Simulation summary

[DFT-r2SCAN] Mn1.25Zr3.75Si3 in P63/mcm, random alloy: mixing energy per atom (ΔE_mix) = 85.5 meV per atom, regular-solution interaction parameter = 0.730 eV per shared site, net spin magnetization = 0.53 μB/atom, crystallographic density D_x = 5.66 g/cm³, excess volume over the linear Vegard interpolation between end members = 4.0 %
[r2SCAN+SOC] VSbO5 in No. 15: SOC-corrected r2SCAN band gap = 2.36 eV
[DFT-r2SCAN] CsTl2AsO4 in No. 44: conduction-band effective mass = 0.46 m_0
[DFT-r2SCAN] Mg3Pd5 in Pbam: mean atoms-in-molecules (AIM) basin volume for Mg = 5.4 Å3, mean atoms-in-molecules (AIM) basin volume for Pd = 21.3 Å3
[r2SCAN+U] BaMoSbO6 in P312, at 600 K: lattice thermal conductivity along the a axis = 2.3 W/(m K), b-axis lattice thermal conductivity = 2.3 W/(m K), κ_lat (c axis) = 1.1 W/(m K)
[r2SCAN+SOC] SiSe2 (silicon(IV) selenide) in No. 140, electron carriers: (S²σ/τ)_max at T = 300 K = 15 ×10¹⁰ W/(m K² s), (S²σ/τ)_max at T = 600 K = 37 ×10¹⁰ W/(m K² s), (S²σ/τ)_max at T = 900 K = 58 ×10¹⁰ W/(m K² s)
[DFT-r2SCAN] CsBiF4 in Cmcm: calculated smallest direct gap = 3.96 eV, calculated band-gap energy (incl. SOC) = 2.94 eV
[DFT-r2SCAN] NiSn2Te2F2 in No. 115: ρλ figure of merit along the worst transport axis = 763 ×10⁻¹⁶ Ω m²
[r2SCAN+U+rVV10] TlGeVBr6 in No. 149: site-averaged V spin moment (incl. induced contributions) = 2 Bohr magnetons
[DFT-r2SCAN] NbCo2Zn in Fm-3m: enthalpy of formation = -0.18 eV atom⁻¹
[r2SCAN+rVV10] Sr3Y3ScTe8 in No. 166: scandium electric field gradient (V_zz) = -0.35 ×10²¹ V/m², asymmetry parameter of the electric field gradient at Sc = 0.00, Sc quadrupolar coupling magnitude = 1.88 MHz, highest NQR transition frequency for Sc = 0.403 MHz
[SevenNet-0 (machine-learned potential)] YSc2Al2N5 in I4/mmm: wavenumber of the lowest-lying optical phonon at the Brillouin zone centre (negative if imaginary) = -226.4 cm-1